orthorhombic PtRhHf (space group Imm2, orthorhombic) by PBEsol+DMFT → electronic specific-heat coefficient γ 5.817 mJ/(mol K²)
cubic NiTi2 (space group Fd-3m, cubic) by r²SCAN+DMFT at 600 K with a fixed double counting → relative DMFT spectral weight of the magnetic ions at the poorer gap edge (taken as 0 for no gap or a gap set by a wide band) 0.00 %, electronic heat capacity coefficient by DMFT 11.49 mJ/(mol K²)
tetragonal Zn7AgY2 (space group P-4m2, tetragonal) by r2SCAN meta-GGA → energy above the ground-state hull 34 meV/atom, cohesive energy per atom 2.47 eV atom⁻¹, electronic density of states at the Fermi level N(EF) 0.49 per eV per atom, Sommerfeld constant without mass enhancement 11.6 mJ/(mol K²), theoretical density 6.82 g/cm³
Ti4GeC2P (space group P-6m2) by PBEsol+DMFT → electronic specific-heat coefficient γ 7.424 mJ/(mol K²)
Fe3Pd12Au (space group P4/mmm) by r2SCAN meta-GGA → energy above the ground-state hull 7 meV/atom, cohesive energy per atom 4.31 eV atom⁻¹, electronic density of states at the Fermi level N(EF) 0.65 per eV per atom, Sommerfeld constant without mass enhancement 24.5 mJ/(mol K²), theoretical density 11.61 g/cm³, SOC-corrected formation energy -0.141 eV atom⁻¹
rhombohedral AuPd3Te6 (space group R3, rhombohedral) by r²SCAN+rVV10 → energy above the ground-state hull 106 meV/atom, cohesive energy per atom 3.43 eV atom⁻¹, electronic density of states at the Fermi level N(EF) 0.51 per eV per atom, Sommerfeld constant without mass enhancement 12.1 mJ/(mol K²), theoretical density 8.42 g/cm³, SOC-corrected formation energy -0.205 eV atom⁻¹
tetragonal La2AsTe (space group P4/mmm, tetragonal) by PET-OMAD-S (machine-learned potential) → S(298.15 K) 178.96 J/(mol K)
orthorhombic AlAu4La (space group Cmmm, orthorhombic) by r2SCAN meta-GGA → energy above the ground-state hull 34 meV/atom, cohesive energy per atom 4.19 eV atom⁻¹, electronic density of states at the Fermi level N(EF) 0.41 per eV per atom, Sommerfeld constant without mass enhancement 5.82 mJ/(mol K²), theoretical density 12.92 g/cm³, SOC-corrected formation energy -0.674 eV atom⁻¹